{"compound": "TaRuCN", "space_group": "P3m1", "method": "PBEsol", "conventional cell volume (Z = 1) [Å³]": 41.95}